According to r²SCAN, Ag2CuSn (space group Pmn21) (-1.5% biaxial strain in the (001) plane) has a maximum first-shell bond length around silver of 3.042 Å and an out-of-plane strain ε⊥ for the (001) orientation of 2.121 %.